crystal, space group, theory, cell volume [Å³], number of atoms in the cell, volume per atom [Å³]
HgCr2S4, Fd-3m, revPBE, 1131, 56, 20.20